Simulation summary

Calculations on VCoB2 (space group I-4m2) with PET-MAD-S 1.6 (machine-learned potential) yield a volume of the conventional unit cell of 132.2 Å³ and a number of formula units Z of 4.
With r2SCAN+rVV10, we obtain for the potassium gallium aluminum telluride K2GaAlTe4 (space group P42/mcm, #132) a volume of the conventional unit cell of 505.4 Å³ and a number of atoms in the cell of 16.
Calculations on ZrPdGe (space group P63mc) with HISS+SOC yield a volume of the conventional unit cell of 104.9 Å³, a number of formula units Z of 2 and a volume per atom of 17.48 Å³.
Calculations on Pb2InPuBr8 (space group P2/m) with r2SCAN+rVV10 yield a volume of the conventional unit cell (12 atoms) of 438.6 Å³.
With DFT-PBEsol, we obtain for Ru2PtAl3 (space group P4/mmm) a volume of the conventional unit cell of 80.76 Å³ and a number of formula units Z of 1.
Calculations on weberite-type calcium pyroantimonate with DFT-PBEsol yield a volume of the conventional unit cell of 561.7 Å³ and a number of atoms in the cell of 44.
With SevenNet-0+D3(BJ) (machine-learned potential), we obtain for Th3Te3H3IBr2 (space group Cm, #8) a volume of the conventional unit cell (24 atoms) of 630.6 Å³ and a volume per atom of 26.28 Å³.
With DFT-r2SCAN, we obtain for the strontium nickel carbide SrNiC (space group P-1, #2) a volume of the conventional unit cell (Z = 8) of 451.2 Å³.
Calculations on PtPdNi2SiGe3 (space group Pm, #6) with MACE-MPA-0 (machine-learned potential) yield a volume of the conventional unit cell (Z = 1) of 118.6 Å³.
Calculations on the zirconium tantalum nitride Zr4TaN4 (space group I4/m, #87) with PET-OMat-S (machine-learned potential) yield a volume of the conventional unit cell (18 atoms) of 235.2 Å³.
With SCAN, we obtain for Au2HgGeS4 (space group I-42m, #121) a volume of the conventional unit cell of 358.1 Å³ and a number of formula units Z of 2.
Calculations on NiGeO3 (space group Cmcm, #63) with CHGNet 0.3.0 (machine-learned potential) yield a volume of the conventional unit cell of 191.2 Å³ and a number of atoms in the cell of 20.